- Hf$_{4}$Ni$_{3}$Ir (Pmm2): r2SCAN meta-GGA formation energy per atom -0.63 eV atom⁻¹
- Li$_{5}$Mg$_{2}$Ag$_{5}$ (C2/m), (1 1 1) surface plane: r2SCAN meta-GGA E$_{vac}$ − E$_{F}$ 3.24 eV
- GaAl$_{2}$Sb$_{3}$ (P3m1): DFT-LDA atomic volume 28.1 Å3/atom
- CrFeRu$_{2}$ (P4/mmm): r2SCAN meta-GGA V$_{zz}$(Ru) -1.78 ×10²¹ V/m², asymmetry parameter of the electric field gradient at Ru 0.48, abs(C$_{Q}$) for Ru 19.8 MHz, highest NQR transition frequency for Ru 5.70 MHz
- K$_{5}$Hg$_{3}$F$_{12}$ (P-62m): r2SCAN meta-GGA site-resolved magnetic moment (Hg) 0.11 μB
- ZnAlSbTe (R3m), In substituting for Zn (InZn), under the most favorable growth conditions for the defect: r2SCAN+rVV10 with HSE06 band edges charge-state +1 formation energy (E$_{F}$ at the VB maximum) -0.45 eV, charge-state -1 formation energy (E$_{F}$ at the VB maximum) 2.63 eV
- hexagonal SrPd$_{5}$(11-21)/tetragonal V$_{5}$Si$_{3}$(101) junction: r2SCAN+rVV10 work of separation 4.20 J/m^2, minimum interfacial distance 2.29 angstrom, work function difference (film minus the substrate) 0.120 eV
- BaMg$_{5}$Si$_{3}$ (Cmcm), holes: r2SCAN + SOC (remark: The undoped crystal's own electrons and holes change the coefficient by 10 μV/K or more up to 10¹⁹ per cm³ at 300 K, up to 10²⁰ at 600 K and up to 10²⁰ at 900 K, and the second set's often at heavier doping and lower temperature too. Those values, of which some even have their sign reversed, hang on the overlap, and on giving electrons and holes the same relaxation time. r2SCAN can close a real gap. HSE06 gives these bands a gap of 0.07 eV) thermoelectric power at 300 K and a carrier density of 1e+18 cm⁻³ 12 μV K⁻¹, thermoelectric power at 300 K and a carrier density of 1e+19 cm⁻³ 47 μV K⁻¹, thermoelectric power at 300 K and a carrier density of 1e+20 cm⁻³ 101 μV K⁻¹, thermoelectric power at 300 K and a carrier density of 1e+21 cm⁻³ 31 μV K⁻¹